formula & symmetry & theory & result \\
\hline
Zr₃S₃Se₂Te & P3m1 & r2SCAN+D3(BJ) & unit-cell volume (9 atoms) 223.9 Å³ \\
Ga₃AlAs₂Sb₂ & Pmm2 & PBEsol & unit-cell volume 205.0 Å³; number of atoms in the cell 8; volume per atom 25.63 Å³ \\
B1 strontia & - & LDA & unit-cell volume 130.8 Å³; number of formula units Z 4 \\
Ca₄GeP & P4/mmm & r2SCAN & unit-cell volume 170.6 Å³; number of atoms in the cell 6 \\